Calculated properties

Mg3AlTe4 (P2/m) (start: r²SCAN) was studied in G0W0@r2SCAN, where its minimum direct gap from r²SCAN-based G₀W₀ equals 3.06 eV and its difference between the direct and fundamental band gaps (G0W0 from r2SCAN) equals 0.10 eV.